DFT results

formula, space group, method, remark, result
Y₃Re₂O₁₀, C2/m, r2SCAN shifted to the HSE06 gap, -, theoretical optical absorption onset relative to Eg 0.20 eV; direct absorption onset at α = 10 μm⁻¹ 1.47 eV; ideal solar cell efficiency for a 0.5 μm thick absorber with direct absorption only 20.5 %
CsH4I3, C2/m, r2SCAN+rVV10 shifted to the HSE06 gap, -, theoretical optical absorption onset relative to Eg 0.18 eV; direct absorption onset at α = 10 μm⁻¹ 2.59 eV; direct contribution to the absorption coefficient at 589 nm 0.00 per μm; ideal solar cell efficiency for a 0.5 μm thick absorber with direct absorption only 10.0 %
Cs3AgF6, I4/mmm, r2SCAN shifted to the HSE06 gap, -, theoretical optical absorption onset relative to Eg 0.30 eV; direct absorption onset at α = 10 μm⁻¹ 4.72 eV; direct contribution to the absorption coefficient at 589 nm 0.00 per μm; ideal solar cell efficiency for a 0.5 μm thick absorber with direct absorption only 11.7 %
CsNaPtAs₂, Cmcm, r2SCAN+rVV10 shifted to the HSE06 gap, -, theoretical optical absorption onset relative to Eg 0.36 eV; direct absorption onset at α = 10 μm⁻¹ 1.75 eV; direct contribution to the absorption coefficient at 589 nm 37 per μm; ideal solar cell efficiency for a 0.5 μm thick absorber with direct absorption only 21.9 %
CsRu(PO₄)₂, R3̄, r2SCAN shifted to the HSE06 gap, -, theoretical optical absorption onset relative to Eg 0.14 eV; direct absorption onset at α = 10 μm⁻¹ 2.56 eV; direct contribution to the absorption coefficient at 589 nm 0.00 per μm; ideal solar cell efficiency for a 0.5 μm thick absorber with direct absorption only 17.9 %
Na₃Nd₂HoSe₆, C2/m, r2SCAN+rVV10 shifted to the HSE06 gap, 4f levels left out, theoretical optical absorption onset relative to Eg 0.81 eV; direct absorption onset at α = 10 μm⁻¹ 3.44 eV; direct contribution to the absorption coefficient at 589 nm 0.00 per μm; ideal solar cell efficiency for a 0.5 μm thick absorber with direct absorption only 1.6 %
In₂SiS₃, P1̄, r2SCAN+rVV10 shifted to the HSE06 gap, -, theoretical optical absorption onset relative to Eg 0.51 eV; direct absorption onset at α = 10 μm⁻¹ 1.90 eV; direct contribution to the absorption coefficient at 589 nm 15 per μm; ideal solar cell efficiency for a 0.5 μm thick absorber with direct absorption only 23.2 %
PbS (lead sulfide), P6₃/mmc, r2SCAN+rVV10 shifted to the HSE06 gap, -, theoretical optical absorption onset relative to Eg 0.01 eV; direct absorption onset at α = 10 μm⁻¹ 2.33 eV; ideal solar cell efficiency for a 0.5 μm thick absorber with direct absorption only 23.8 %
SnTeSe4, C2/m, r2SCAN+rVV10 shifted to the HSE06 gap, -, theoretical optical absorption onset relative to Eg 0.86 eV; direct absorption onset at α = 10 μm⁻¹ 1.60 eV; direct contribution to the absorption coefficient at 589 nm 29 per μm; ideal solar cell efficiency for a 0.5 μm thick absorber with direct absorption only 6.7 %
NiRuF₆, R3̄, r2SCAN+U shifted to the HSE06 gap, -, theoretical optical absorption onset relative to Eg 0.05 eV; direct absorption onset at α = 10 μm⁻¹ 4.68 eV; direct contribution to the absorption coefficient at 589 nm 0.00 per μm; ideal solar cell efficiency for a 0.5 μm thick absorber with direct absorption only 5.5 %
HfNI, R-3m, r2SCAN+rVV10 shifted to the HSE06 gap, -, theoretical optical absorption onset relative to Eg 1.44 eV; direct absorption onset at α = 10 μm⁻¹ 3.46 eV; direct contribution to the absorption coefficient at 589 nm 0.00 per μm; ideal solar cell efficiency for a 0.5 μm thick absorber with direct absorption only 1.5 %
BaAgSeI, R3̄m, r2SCAN+rVV10 shifted to the HSE06 gap, -, theoretical optical absorption onset relative to Eg 0.05 eV; direct absorption onset at α = 10 μm⁻¹ 3.34 eV; direct contribution to the absorption coefficient at 589 nm 0.00 per μm; ideal solar cell efficiency for a 0.5 μm thick absorber with direct absorption only 13.0 %
SrPb3Se4, I4/mmm, r2SCAN shifted to the HSE06 gap + SOC, -, theoretical optical absorption onset relative to Eg 0.12 eV; direct absorption onset at α = 10 μm⁻¹ 1.32 eV; direct contribution to the absorption coefficient at 589 nm 30 per μm; ideal solar cell efficiency for a 0.5 μm thick absorber with direct absorption only 7.2 %
SmMnO₃ (samarium manganite), Pnma, r2SCAN+U shifted to the HSE06 gap, 4f levels left out, theoretical optical absorption onset relative to Eg 0.86 eV; direct absorption onset at α = 10 μm⁻¹ 2.87 eV; direct contribution to the absorption coefficient at 589 nm 0.028 per μm; ideal solar cell efficiency for a 0.5 μm thick absorber with direct absorption only 7.2 %
HgGaAlSe₄, I4̄, r2SCAN+rVV10 shifted to the HSE06 gap, -, theoretical optical absorption onset relative to Eg 0.04 eV; direct absorption onset at α = 10 μm⁻¹ 3.17 eV; direct contribution to the absorption coefficient at 589 nm 0.00 per μm; ideal solar cell efficiency for a 0.5 μm thick absorber with direct absorption only 15.3 %
TiH₂Cl₃, P6₃/mmc, r2SCAN+U+rVV10 shifted to the HSE06 gap, -, theoretical optical absorption onset relative to Eg 1.47 eV; direct absorption onset at α = 10 μm⁻¹ 4.03 eV; direct contribution to the absorption coefficient at 589 nm 0.00 per μm; ideal solar cell efficiency for a 0.5 μm thick absorber with direct absorption only 1.9 %